1. orthorhombic dimanganese boride (010) surface: r²SCAN work function 3.86 eV